First-principles data

r2SCAN run on ZrS (P4/nmm) finished: energy above hull = 197 meV/atom, cohesive energy = 5.99 eV/atom, states at Fermi level = 0.67 per eV per atom, unenhanced Sommerfeld coefficient = 3.14 mJ/(mol K²), density = 5.68 g/cm³
r2SCAN+rVV10 run on CsNa2CeBr8 (P2/m) finished: energy above hull = 87 meV/atom, cohesive energy = 3.23 eV/atom, states at Fermi level = 0.05 per eV per atom, unenhanced Sommerfeld coefficient = 1.3 mJ/(mol K²), density = 3.73 g/cm³
r2SCAN run on Tm2Co12P7 (P-6) finished: energy above hull = 1 meV/atom, states at Fermi level = 0.38 per eV per atom, unenhanced Sommerfeld coefficient = 18.9 mJ/(mol K²), density = 8.58 g/cm³, net moment without 4f moments = 6.46 μB per formula unit
r2SCAN run on tetragonal AlCuGa4 (I4/mcm) finished: energy above hull = 88 meV/atom, cohesive energy = 3.14 eV/atom, states at Fermi level = 0.30 per eV per atom, unenhanced Sommerfeld coefficient = 4.26 mJ/(mol K²), density = 6.23 g/cm³
r2SCAN run on Zr2PdPtCu2In2 (P-4m2) finished: energy above hull = 28 meV/atom, cohesive energy = 4.82 eV/atom, states at Fermi level = 0.37 per eV per atom, unenhanced Sommerfeld coefficient = 7.04 mJ/(mol K²), density = 10.16 g/cm³, formation energy with spin-orbit coupling = -0.593 eV/atom
r2SCAN run on monoclinic Pt5TaTi6 (P2/m) finished: energy above hull = 79 meV/atom, cohesive energy = 6.18 eV/atom, states at Fermi level = 0.63 per eV per atom, unenhanced Sommerfeld coefficient = 17.9 mJ/(mol K²), density = 12.63 g/cm³, formation energy with spin-orbit coupling = -0.799 eV/atom
r2SCAN run on CaCu4Al (Cmmm) finished: energy above hull = 0.0 meV/atom, cohesive energy = 3.75 eV/atom, states at Fermi level = 0.46 per eV per atom, unenhanced Sommerfeld coefficient = 6.54 mJ/(mol K²), density = 5.78 g/cm³
r2SCAN run on monoclinic Ir5NiV6 (P2/m) finished: energy above hull = 54 meV/atom, cohesive energy = 6.20 eV/atom, states at Fermi level = 0.78 per eV per atom, unenhanced Sommerfeld coefficient = 22.1 mJ/(mol K²), density = 13.66 g/cm³, formation energy with spin-orbit coupling = -0.505 eV/atom
r2SCAN run on tetragonal MgSn3Sr2Zn4 (P-4m2) finished: energy above hull = 42 meV/atom, cohesive energy = 2.50 eV/atom, states at Fermi level = 0.29 per eV per atom, unenhanced Sommerfeld coefficient = 6.8 mJ/(mol K²), density = 5.72 g/cm³, formation energy with spin-orbit coupling = -0.404 eV/atom
r2SCAN run on tetragonal Al2GaV (I-4m2) finished: energy above hull = 10 meV/atom, cohesive energy = 3.98 eV/atom, states at Fermi level = 0.17 per eV per atom, unenhanced Sommerfeld coefficient = 1.56 mJ/(mol K²), density = 5.08 g/cm³
r2SCAN run on Sc3Mo4 (I4/mmm) finished: energy above hull = 35 meV/atom, cohesive energy = 4.91 eV/atom, states at Fermi level = 0.83 per eV per atom, unenhanced Sommerfeld coefficient = 13.72 mJ/(mol K²), density = 6.59 g/cm³
r2SCAN run on cubic CMn6W6 (Fd-3m) finished: energy above hull = 88 meV/atom, cohesive energy = 5.69 eV/atom, states at Fermi level = 0.63 per eV per atom, unenhanced Sommerfeld coefficient = 19.2 mJ/(mol K²), density = 14.23 g/cm³, formation energy with spin-orbit coupling = 0.066 eV/atom
r2SCAN run on tetragonal In5LaSr4 (P4/mmm) finished: energy above hull = 25 meV/atom, cohesive energy = 2.87 eV/atom, states at Fermi level = 0.48 per eV per atom, unenhanced Sommerfeld coefficient = 11.3 mJ/(mol K²), density = 5.37 g/cm³
r2SCAN run on tetragonal Al4Au3TiY2 (P-4m2) finished: energy above hull = 77 meV/atom, cohesive energy = 4.43 eV/atom, states at Fermi level = 0.45 per eV per atom, unenhanced Sommerfeld coefficient = 10.7 mJ/(mol K²), density = 7.82 g/cm³, formation energy with spin-orbit coupling = -0.705 eV/atom
r2SCAN run on tetragonal ordered Ag3In0.5Ga0.5 (P4/mmm) finished: energy above hull = 29 meV/atom, cohesive energy = 2.81 eV/atom, states at Fermi level = 0.28 per eV per atom, unenhanced Sommerfeld coefficient = 2.64 mJ/(mol K²), density = 9.78 g/cm³
r2SCAN run on orthorhombic Ga2Ir3Mn (Cmmm) finished: energy above hull = 6 meV/atom, cohesive energy = 5.53 eV/atom, states at Fermi level = 0.24 per eV per atom, unenhanced Sommerfeld coefficient = 3.42 mJ/(mol K²), density = 15.37 g/cm³, formation energy with spin-orbit coupling = -0.463 eV/atom
r2SCAN run on Pd20Te7 (R-3) finished: energy above hull = 0.0 meV/atom, cohesive energy = 3.91 eV/atom, states at Fermi level = 0.47 per eV per atom, unenhanced Sommerfeld coefficient = 30.0 mJ/(mol K²), density = 10.8 g/cm³, formation energy with spin-orbit coupling = -0.271 eV/atom
r2SCAN run on tetragonal Ag3La4O4S4 (I-42m) finished: energy above hull = 51 meV/atom, cohesive energy = 5.48 eV/atom, states at Fermi level = 0.38 per eV per atom, unenhanced Sommerfeld coefficient = 13.5 mJ/(mol K²), density = 6.08 g/cm³
r2SCAN run on orthorhombic La2PPt6Zn (Pmmn) finished: energy above hull = 68 meV/atom, cohesive energy = 5.69 eV/atom, states at Fermi level = 0.53 per eV per atom, unenhanced Sommerfeld coefficient = 12.4 mJ/(mol K²), density = 13 g/cm³, formation energy with spin-orbit coupling = -0.970 eV/atom
r2SCAN run on V2CrCo (P4/mmm) finished: energy above hull = 42 meV/atom, cohesive energy = 4.47 eV/atom, states at Fermi level = 0.77 per eV per atom, unenhanced Sommerfeld coefficient = 7.28 mJ/(mol K²), density = 7.27 g/cm³
r2SCAN run on hexagonal GaRhZn2 (P63/mmc) finished: energy above hull = 55 meV/atom, cohesive energy = 3.18 eV/atom, states at Fermi level = 0.44 per eV per atom, unenhanced Sommerfeld coefficient = 4.16 mJ/(mol K²), density = 8.34 g/cm³
r2SCAN run on cubic Ga16Ir7Sc6 (Fm-3m) finished: energy above hull = 58 meV/atom, cohesive energy = 4.82 eV/atom, states at Fermi level = 0.52 per eV per atom, unenhanced Sommerfeld coefficient = 35.4 mJ/(mol K²), density = 9.63 g/cm³, formation energy with spin-orbit coupling = -0.697 eV/atom
r2SCAN run on Zr3TiPd2 (P4mm) finished: energy above hull = 19 meV/atom, cohesive energy = 5.45 eV/atom, states at Fermi level = 0.67 per eV per atom, unenhanced Sommerfeld coefficient = 9.54 mJ/(mol K²), density = 7.78 g/cm³
r2SCAN run on orthorhombic Co5Fe (Cmmm) finished: energy above hull = 3 meV/atom, cohesive energy = 4.79 eV/atom, states at Fermi level = 0.74 per eV per atom, unenhanced Sommerfeld coefficient = 10.38 mJ/(mol K²), density = 8.73 g/cm³